Simulation summary

Task: estimate the r2SCAN meta-GGA result for RuRh2Al3 (P4/mmm).
Answer: shortest Ru–Al bond length 2.55 angstrom and shortest Rh–Al bond length 2.57 angstrom

Q: What does r2SCAN meta-GGA give for Rb4B9Se9 (P-1, No. 2)?
A: The NN B–B separation is 1.76 angstrom, the shortest B–Se bond length is 1.90 angstrom and the shortest Rb–Se bond length is 3.45 angstrom.

Task: estimate the r2SCAN+U result for BiFeSbO6 (P312, No. 149).
Answer: shortest Fe–O bond length 1.99 angstrom, shortest Sb–O bond length 1.99 angstrom and shortest Bi–O bond length 2.29 angstrom

Q: What does r2SCAN meta-GGA give for Cu2AlSeS2 (Cc, No. 9)?
A: The shortest Al–S bond length is 2.25 angstrom, the shortest Cu–S bond length is 2.25 angstrom and the shortest Al–Se bond length is 2.41 angstrom.

Task: estimate the r2SCAN meta-GGA result for TaSbO4 (P-1, No. 2).
Answer: shortest Ta–O bond length 1.86 angstrom and shortest Sb–O bond length 1.97 angstrom

Q: What does r2SCAN meta-GGA give for BiRh(SeO3)3 (P2_12_12_1, No. 19)?
A: The shortest Se–O bond length is 1.70 angstrom, the shortest Rh–O bond length is 2.00 angstrom and the shortest Bi–O bond length is 2.19 angstrom.

Task: estimate the r2SCAN meta-GGA result for Y2RhCu (Fm-3m, No. 225).
Answer: shortest Y–Cu bond length 2.98 angstrom and shortest Y–Rh bond length 2.98 angstrom

Task: estimate the r2SCAN meta-GGA result for CoNiCuGe (F-43m, No. 216).
Answer: shortest Co–Cu bond length 2.46 angstrom, shortest Co–Ge bond length 2.46 angstrom and shortest Ni–Cu bond length 2.46 angstrom

Task: estimate the r2SCAN meta-GGA result for MnCo6In5 (Cmmm, No. 65).
Answer: shortest Co–In bond length 2.61 angstrom and shortest Mn–Co bond length 2.65 angstrom

Task: estimate the r2SCAN+rVV10 result for CaHf4Se8 (R-3m, No. 166).
Answer: shortest Hf–Se bond length 2.65 angstrom and shortest Ca–Se bond length 2.85 angstrom

Task: estimate the r2SCAN meta-GGA result for K3Tl3PbO8 (R-3m, No. 166).
Answer: shortest Pb–O bond length 2.21 angstrom, shortest Tl–O bond length 2.29 angstrom and shortest K–O bond length 2.74 angstrom

Q: What does r2SCAN meta-GGA give for Ca2PtGa3 (P6_3/mmc, No. 194)?
A: The shortest Pt–Ga bond length is 2.68 angstrom and the shortest Ca–Ga bond length is 3.10 angstrom.

Q: What does r2SCAN+rVV10 give for MgHgCd2Se4 (I-42m, No. 121)?
A: The shortest Mg–Se bond length is 2.56 angstrom, the shortest Cd–Se bond length is 2.64 angstrom and the shortest Hg–Se bond length is 2.67 angstrom.

Task: estimate the r2SCAN meta-GGA result for MoIr3Al2 (P4/mmm).
Answer: shortest Ir–Al bond length 2.57 angstrom and shortest Mo–Ir bond length 2.76 angstrom

Q: What does r2SCAN+rVV10 give for InGaBi2 (I-42d)?
A: The shortest Ga–Bi bond length is 2.74 angstrom and the shortest In–Bi bond length is 2.90 angstrom.

Task: estimate the r2SCAN meta-GGA result for MgRhIn (P4_2/mmc, No. 131).
Answer: shortest Mg–Rh bond length 2.70 angstrom and shortest Rh–In bond length 2.70 angstrom

Task: estimate the r2SCAN+rVV10 result for C10H7BF2 (P21/c).
Answer: shortest C–H bond length 1.08 angstrom, shortest B–F bond length 1.33 angstrom and NN C–C separation 1.37 angstrom

Q: What does r2SCAN meta-GGA give for Sr2AgGa5 (Cmcm)?
A: The NN Ga–Ga separation is 2.59 angstrom, the shortest Ag–Ga bond length is 2.62 angstrom, the shortest Sr–Ga bond length is 3.20 angstrom and the shortest Sr–Ag bond length is 3.33 angstrom.

Task: estimate the r2SCAN meta-GGA result for MgAu2Al2 (Pmmn, No. 59).
Answer: shortest Au–Al bond length 2.57 angstrom and shortest Mg–Au bond length 2.69 angstrom

Q: What does r2SCAN meta-GGA give for FeRu5Ga6 (Immm)?
A: The shortest Ru–Ga bond length is 2.52 angstrom and the shortest Fe–Ga bond length is 2.67 angstrom.

Task: estimate the r2SCAN meta-GGA result for LaPd2Sn2 (P4/nmm, No. 129).
Answer: shortest Pd–Sn bond length 2.62 angstrom and shortest La–Pd bond length 3.48 angstrom

Task: estimate the r2SCAN+rVV10 result for CdTe.
Answer: shortest Cd–Te bond length 2.82 angstrom

Q: What does r2SCAN meta-GGA give for Hf2InC MAX phase (P63/mmc)?
A: The shortest Hf–C bond length is 2.27 angstrom and the shortest Hf–In bond length is 3.13 angstrom.

Task: estimate the r2SCAN meta-GGA result for Rb3BiCd2O6 (C2/m, No. 12).
Answer: shortest Bi–O bond length 2.15 angstrom, shortest Cd–O bond length 2.36 angstrom and shortest Rb–O bond length 2.80 angstrom